Formula & Theory & Remark & Result \\
\hline
CuZn (110) in contact with Nb-terminated aluminium diboride-structured NbB$_2$ (0001) & r2SCAN+rVV10 & - & work of separation 4.04 J m-2; adhesion energy W$_{ad}$ (capped at twice the metal's surface energy) 3.23 J m-2; contact angle 0 degrees; film–substrate separation 2.18 Å \\
Fm$\bar{3}$m Co$_2$MnGe (100) on Pbca PdS$_2$ (001) & r2SCAN+rVV10 & this method failed a lab check: work of separation & work of separation 2.21 J m-2 \\
I4/mcm W$_2$B (001) on Cmcm ScGe$_2$ (010) & r2SCAN+rVV10 & - & work of separation 4.88 J m-2; shortest interatomic distance across the interface 2.60 Å; work function of W$_2$B minus that of ScGe$_2$ 0.143 eV \\
R$\bar{3}$m Bi (01$\bar{1}$2) on Cmce P (010) & r2SCAN+rVV10 & this method failed a lab check: work of separation & work of separation 0.448 J m-2 \\
R-3m As(0001) on Pm-3m Ca3SnO(110) & r2SCAN+rVV10 & this method failed a lab check: work of separation & work of separation 0.85 J m-2 \\
I4/mmm TiAl$_3$ (112) on I4/m Nb$_5$Te$_4$ (110) & r2SCAN+rVV10 & - & work of separation 1.49 J m-2; shortest interatomic distance across the interface 2.65 Å; work function of TiAl$_3$ minus that of Nb$_5$Te$_4$ 0.36 eV \\
Fm$\bar{3}$m NaCl (100) on R$\bar{3}$ CaSnO$_3$ (0001) & r2SCAN+rVV10 & - & work of separation 0.488 J m-2; shortest interatomic distance across the interface 2.28 Å; interface dipole (ID) 1.79 eV \\
Fm-3m CaSe(100) on P-3m1 CaMg2As2(10-11), fit 2 & r2SCAN+rVV10 & - & work of separation 0.706 J m-2; shortest interatomic distance across the interface 2.58 Å; interface dipole (ID) -0.180 eV \\
Cm AlGa$_3$N$_4$ (010) [wurtzite (11-20)] on I$\bar{4}$2d AgGaS$_2$ (103) & r2SCAN+rVV10 & - & work of separation 1.16 J m-2; shortest interatomic distance across the interface 1.93 Å; interface dipole (ID) -0.983 eV \\
Ia$\bar{3}$ La$_2$O$_3$ (110) on I$\bar{4}$2d CdSiAs$_2$ (110) & r2SCAN+rVV10 & - & work of separation 1.47 J m-2; shortest interatomic distance across the interface 1.65 Å; interface dipole (ID) -2.97 eV \\
Fd$\bar{3}$m LaPt$_2$ (111) on Fm$\bar{3}$m Ag (111) & r2SCAN+rVV10 & - & work of separation 2.21 J m-2; shortest interatomic distance across the interface 2.80 Å; work function of LaPt$_2$ minus that of Ag -1.11 eV \\
Pnma PtSi (100) on Im$\bar{3}$m Ta (110) & r2SCAN+rVV10 & - & work of separation 4.15 J m-2; shortest interatomic distance across the interface 2.40 Å; work function of PtSi minus that of Ta 0.128 eV \\